Computed values

Within HSE06+D3, Nd2Se3 (Pnma) is found to have a unit cell volume of 508.4 Å³ and a number of formula units Z of 4. BaAgGa (P4/nmm, no. 129) was studied in HSEsol, where its unit cell volume (Z = 2) equals 169.7 Å³. Within r²SCAN+D3, Cu2HgHfTe4 (P-42m, no. 111) is found to have a conventional cell volume (8 atoms) of 230.9 Å³. SbTeCl (C2/m, no. 12) was studied in r²SCAN+D3(BJ), where its volume of the conventional unit cell (Z = 4) equals 372.4 Å³ and its volume per atom equals 31.03 Å³. HfSnO4 (Cmmm, no. 65) was studied in MACE-MPA-0 (machine-learned potential), where its unit cell volume (Z = 2) equals 152.3 Å³. Be4Te3Se (Amm2) was studied in HISS, where its unit cell volume equals 350.5 Å³ and its number of atoms in the cell equals 16. CaMg2BiAs (P3m1, no. 156) was studied in r²SCAN, where its unit cell volume (5 atoms) equals 132.8 Å³ and its volume per atom equals 26.56 Å³. Within r²SCAN, ScAl3O6 (Pca21, no. 29) is found to have a cell volume of 806.4 Å³ and a number of formula units Z of 8. Within r²SCAN+rVV10, PdTaVS6 (Cm, no. 8) is found to have a unit cell volume of 334.4 Å³ and a number of atoms in the cell of 18. ordered Zr0.5Ti0.5Si0.5Ge0.5 (Pm, no. 6) was studied in PBEsol, where its unit-cell volume equals 65.75 Å³ and its number of atoms in the cell equals 4. Within SevenNet-l3i5 (machine-learned potential), FeNi4In5 (P4/mmm) is found to have a unit cell volume of 156.6 Å³ and a number of formula units Z of 1. ScCd2SbO6 (Fm-3m, no. 225) was studied in PBEsol, where its unit cell volume equals 500.2 Å³, its number of atoms in the cell equals 40 and its volume per atom equals 12.50 Å³. Within r²SCAN+D3(BJ), hafnium(IV) selenide (HfSe2) (R-3m, no. 166) is found to have a volume of the conventional unit cell (hexagonal axes) of 231.2 Å³, a number of atoms in the cell of 9 and a volume per atom of 25.69 Å³. Co4PtAl5 (P4/mmm) was studied in PBEsol, where its volume of the conventional unit cell (Z = 1) equals 118.7 Å³ and its volume per atom equals 11.87 Å³. In2B2N3Sb (Imm2, no. 44) was studied in r²SCAN, where its unit cell volume (Z = 2) equals 297.9 Å³ and its volume per atom equals 18.62 Å³. Within r²SCAN, LuCuAsO (P4/nmm, no. 129) is found to have a volume of the conventional unit cell (8 atoms) of 125.8 Å³. Within PET-MAD-S 1.6 (machine-learned potential), Na2SrSbH (P4/mmm, no. 123) is found to have a unit cell volume of 117.9 Å³ and a number of formula units Z of 1. CoSn(PO4)2 (C2/m, no. 12) was studied in r²SCAN+U, where its unit cell volume (24 atoms) equals 275.3 Å³ and its volume per atom equals 11.47 Å³. ZrVN2 (P4/mmm) was studied in PBEsol, where its volume of the unit cell (Z = 1) equals 41.56 Å³. YLuCl2Br4 (C2, no. 5) was studied in HSE06+D3, where its cell volume equals 559.3 Å³, its number of formula units Z equals 2 and its volume per atom equals 34.96 Å³. BiSb3S6 (Cm) was studied in r²SCAN+D3(BJ), where its conventional cell volume (Z = 2) equals 511.0 Å³. CrNbS4 (Cmmm, no. 65) was studied in PBEsol, where its unit-cell volume (Z = 2) equals 219.5 Å³ and its volume per atom equals 18.29 Å³. Within r²SCAN, calcium scandium oxide (CaSc2O4) (Pnma, no. 62) is found to have a unit cell volume of 328.2 Å³ and a number of atoms in the cell of 28. Within r²SCAN+U, ZrV2O6 (C2/c, no. 15) is found to have a conventional cell volume (36 atoms) of 379.4 Å³. Fe2Pt3 (Fdd2, no. 43) was studied in EAM (force field) (remark: doubtful), where its unit-cell volume (40 atoms) equals 522.0 Å³. Ta3C2N (P63/mmc, no. 194) was studied in r²SCAN, where its cell volume V (12 atoms) equals 131.9 Å³. Within PBE, BCT-zinc(II) oxide is found to have a unit cell volume (Z = 4) of 103.3 Å³ and a volume per atom of 12.92 Å³. Within r²SCAN, CaCu2Ga2 (I4/mmm, no. 139) is found to have a conventional cell volume (Z = 2) of 176.1 Å³. ScPb2TaO6 (C2/m, no. 12) was studied in PET-OMat-S (machine-learned potential), where its cell volume (Z = 2) equals 274.1 Å³. Within r²SCANh, Zn5SeS4 (I-4, no. 82) is found to have a volume of the unit cell of 403.2 Å³ and a number of formula units Z of 2. Y2Ir2Cu (Immm) was studied in r²SCAN+SOC, where its unit cell volume equals 195.2 Å³ and its number of atoms in the cell equals 10. Within PET-OMat-S (machine-learned potential), LuCo3B2 (P6/mmm, no. 191) is found to have a conventional cell volume (Z = 1) of 63.55 Å³.